Within DD-r²SCANH with spin-orbit coupling, LaTeI (Pnma) is found to have an excess of the least direct gap over the band gap by DD-r2SCANH of 0.00 eV. Within DD-r²SCANH with spin-orbit coupling, LiBiSe2 (Fd-3m) is found to have an excess of the least direct gap over the band gap by DD-r2SCANH of 0.24 eV. Within DD-r²SCANH with spin-orbit coupling, TlAgTe (Pnma) is found to have an excess of the least direct gap over the band gap by DD-r2SCANH of 0.11 eV. rhombohedral perovskite LaAlO3 was studied in DD-r²SCANH with spin-orbit coupling, where its excess of the least direct gap over the band gap by DD-r2SCANH equals 0.02 eV.